- thio-LISICON Li4GeS4, based on the r2SCAN crystal structure: CAM-B3LYP computed direct band gap 6.50 eV [measured: band gap = 4.13 eV (orthorhombic)]
- HfWRe2N6 (space group C2221), (132) surface: r²SCAN surface energy per unit area 2.6 J m-2
- SnGe7Te8 (space group R3m): r2SCAN + spin-orbit coupling (remark: The undoped crystal's own electrons and holes change the coefficient by 10 μV/K or more up to 10¹⁸ per cm³ at 600 K and up to 10¹⁹ at 900 K, and the second set's often at heavier doping and lower temperature too. Those values hang on the gap, and on giving electrons and holes the same relaxation time. r2SCAN usually makes a gap too narrow. HSE06 gives these bands a gap of 0.53 eV) σ_a/τ (undoped, 300 K) 0.0010 ×10¹⁸ per Ω m s, σ_a/τ (undoped, 600 K) 0.17 ×10¹⁸ per Ω m s, σ_a/τ (undoped, 900 K) 1.4 ×10¹⁸ per Ω m s, undoped electrical conductivity over relaxation time along the c axis at 300 K 0.0021 ×10¹⁸ per Ω m s, undoped electrical conductivity over relaxation time along the c axis at 600 K 0.23 ×10¹⁸ per Ω m s, undoped electrical conductivity over relaxation time along the c axis at 900 K 1.4 ×10¹⁸ per Ω m s
- Rb2BiOF5 (space group I4mm): HSE06 lowest zone-center optical phonon frequency (negative if imaginary) -30.26 cm-1
- Ta4CrS8 (space group P6_3/mmc): HSE06 computed bandgap energy 0.0 eV
- MoV3O6(0001) slab (space group R3): r2SCAN+rVV10 surface energy per unit area 1.9 J m-2
- CaLaGa3OS6 (space group P21): r²SCAN wavenumber of the highest-lying longitudinal polar phonon 648 cm-1
- TiLa3O4Cl5 (space group Pnma), (100) biaxial strain, ε = -2%: DD-r2SCANH+SOC computed E_g^dir 5.955 eV
- Rh5MnMg2B2(001) slab (space group P4/mbm), top layer Mg2MnB2, then 5 Rh and, on the other side, top layer 5 Rh, then Mg2MnB2: r²SCAN mean surface excess energy per unit area 2.38 J m-2, mean tensile surface stress τ (in-plane average) 1.6 N/m
- AlPd5Ge (space group P4/mmm): r²SCAN mean Bader basin volume V_Bader of Pd 17.4 Å³, mean Bader basin volume V_Bader of Al 7.4 Å³, mean Bader basin volume V_Bader of Ge 12.7 Å³
- WCaO4 (space group C2/c), molybdenum substitutional on tungsten (Mo_W), sublattice concentration 1/4: r²SCAN (remark: doubtful) substitutional energy 0.5 eV
- RbAlC2O6 (space group R-3): r²SCAN (remark: without LO-TO splitting) top zone-centre optical mode 1454 cm-1